Computed values

Crystal  Space group  Case  Method  Remark  Result
RaCaAs2  P-6m2  -  r2SCAN+rVV10  -  CIELAB lightness L* 60; a* value 1; CIELAB yellow-blue coordinate b* 0.00; CIELAB chroma C* 1
Fr2TlScF6  Fm-3m  -  r²SCAN  -  formation enthalpy -3.32 eV atom⁻¹
Bi3InMo2O12  C2/c  at 600 K  r²SCAN  -  lattice thermal conductivity along the a axis within a single 100 nm grain 1.0 W/(m K); lattice thermal conductivity along the b axis within a single 100 nm grain 0.84 W/(m K); grain-interior phonon thermal conductivity parallel to c at 100 nm grain size 1.2 W/(m K)
LiBaLuSe3  Cmcm  -  r2SCAN+rVV10  -  formation energy relative to the convex hull 0.0 meV/atom; cohesive energy of the solid 4.85 eV atom⁻¹; mass per unit volume 6.07 g/cm^3
tetragonal ZnYAsO  P4/nmm  -  r²SCAN  -  V/N 17.2 A^3/atom
MgGa4As4Se  R3m  -  PBEsol+D3(BJ)  -  electron effective mass m* 0.05 m0
Ga4Al3Sb7  R3  neutral Al-on-Sb antisite (next to 1 Al and 3 Ga), 28-atom cell, from the pure elements  LDA  doubtful: it includes the strain energy of another functional's geometry  defect formation enthalpy ΔH_f 1.94 eV
hexagonal Hf2Co12Si7 (hafnium cobalt silicide)  P-6  -  r²SCAN  -  net μ_spin (SOC) 5.37 μB per formula unit
tetragonal Co5Pt4 intermetallic  I4/mmm  -  PBEsol  -  V/N 12.6 A^3/atom
triclinic SbBO3  P-1  -  r2SCAN+rVV10  -  electric field gradient (EFG) V_zz at antimony nuclei -35.8 ×10²¹ V/m²; Sb-site field-gradient asymmetry parameter 0.14; Sb quadrupolar coupling constant C_Q (absolute value) 470 MHz; highest NQR transition frequency for Sb 140 MHz; electric field gradient (EFG) V_zz at boron nuclei 2.68 ×10²¹ V/m²; B-site field-gradient asymmetry parameter 0.19
rhombohedral RbCd4P3 (rubidium cadmium phosphide)  R-3m  -  r2SCAN+rVV10  -  V/N 24.9 A^3/atom
KAgPuTeSe2  P21/m  -  r2SCAN+rVV10  -  V/N 29.4 A^3/atom
tetragonal MnEuSbF  P4/nmm  -  r²SCAN  -  298 K rms displacement ⟨u_c²⟩^(1/2) of europium atoms 0.117 Å; u_rms of Eu perpendicular to c at 298 K 0.095 Å; 298 K rms displacement ⟨u_c²⟩^(1/2) of manganese atoms 0.109 Å; u_rms of Mn perpendicular to c at 298 K 0.099 Å; 298 K rms displacement ⟨u_c²⟩^(1/2) of antimony atoms 0.097 Å; u_rms of Sb perpendicular to c at 298 K 0.095 Å
monoclinic Bi2Se3O10  C2/c  C(O) center, Wyck. 8f, x/a = 0.02, y/b = 0.23, z/c = 0.93  r2SCAN with HSE06 band edges  further charges may be stable  (2+/0) transition level above the valence band 2.58 eV; (2+/0) transition level below the conduction band 2.41 eV
beta-CdP2  P43212  -  r²SCAN  signs depend on the cell's orientation  lattice contribution to the linear electro-optic coefficient r41 0.09 pm/V
triclinic C16H8N2  P-1  -  DD-PBE0  -  theoretical minimum direct band gap 3.250 eV
NdBi2O4I  P4/mmm  Bi on Nd's site  r2SCAN with HSE06 band edges  further charges may be stable  emission FWHM at 300 K for electron capture in charge state +1 0.49 eV
trigonal PbY2I2 (lead yttrium iodide)  P-3m1  -  r2SCAN+rVV10  -  average net Bader charge per Pb atom -2.03 e; average net Bader charge per Y atom 1.76 e; average net Bader charge per I atom -0.74 e
cubic HfZrW4 intermetallic  F-43m  -  r²SCAN  -  modulus of elasticity in shear 97.1 GPa; elastic modulus 255 GPa; Poisson's ratio (μ) 0.31; mass per unit volume 15.2 g/cm^3; bulk modulus of elasticity 227 GPa; universal anisotropy index A^U 0.07
MoSi2-type ZnTi2  -  -  r²SCAN  -  Re ε_r at 633 nm wavelength 0.29; imaginary part of the dielectric constant at a wavelength of 633 nm 33
R-3c AlF3(01-12) on P42/nmc HfO2(100)  -  -  r2SCAN+rVV10 with HSE06 band edges  -  VBM of AlF3 relative to HfO2 -7.02 eV; CBM of AlF3 relative to HfO2 -2.58 eV
monoclinic Cs2VOF4·H2O  C2/c  -  r2SCAN+U  -  H quadrupolar coupling constant C_Q (absolute value) 0.238 MHz; highest NQR transition frequency for H 0.187 MHz
MgO  Fm-3m  C on O's site  DD-RSH-CAM  -  PL band width W(300 K) for hole capture by the -1 state 0.75 eV
WN (0001) on a Bi2Te3 (0001) substrate  -  -  r2SCAN+rVV10  -  smallest cross-interface atomic separation 2.70 Å; interfacial dipole energy 0.887 eV
monoclinic Hf4NSe5  C2/m  -  r²SCAN  -  modulus of elasticity in shear 52.9 GPa; elastic modulus 127 GPa; Poisson's ratio (μ) 0.20; mass per unit volume 9.06 g/cm^3; bulk modulus of elasticity 68.6 GPa; universal anisotropy index A^U 0.22
triclinic C20H16ClNO  P-1  -  r2SCAN+rVV10 shifted to the HSE06 gap  -  refractive index at 589 nm in a direction 23° from the b axis 1.72; real part of the refractive index at 589 nm with the electric field 32° off the a axis 2.00; refractive index (589 nm, 24° from c) 2.02
tetragonal Ta2Ag9Ni intermetallic  I4/mmm  I4/mmm configuration, 56% heteroatomic pairs  HSE06  doubtful: it includes the strain energy of another functional's geometry  energy relative to the P4/mmm ordering -109.1 meV/atom
rhombohedral La3Pt8Sb (lanthanum platinum antimonide)  R3m  -  r²SCAN  -  volume-specific absorption cross-section σ_abs/V of a small sphere in H₂O (400–700 nm) 12 μm²/μm³; volume-specific absorption cross-section σ_abs/V of a small sphere in H₂O (700–1350 nm) 5.2 μm²/μm³
triclinic La4Sc3InO12 (lanthanum scandium indium oxide)  P-1  -  MACE-MPA-0 (machine-learned potential)  -  bulk modulus 152 GPa
Sr2Ag6AlGa3  P-6m2  -  r²SCAN  without LO-TO splitting  highest-frequency Γ mode without LO–TO splitting 266 cm⁻¹
HfZrO4  Pc  Al on Hf's site next to Y on Hf's site, an ordered alloy  HSE06  the host may rearrange around Al_Hf–Y_Hf(0); the host may rearrange around Al_Hf(+1); the host may rearrange around Y_Hf(+1)  binding energy of the complex for Fermi level at the host's own trapped hole's level (isolated defects minus complex) 1.05 eV
NaRa4Bi3O12  Im-3m  -  r2SCAN shifted to the HSE06 gap  -  long-wavelength refractive index 2.13; high-frequency relative permittivity 4.56; real part of the complex refractive index at 589 nm 2.29; direct absorption onset at α = 1 μm⁻¹ 2.33 eV; theoretical absorption onset relative to the band gap 0.39 eV; direct absorption onset at α = 10 μm⁻¹ 3.28 eV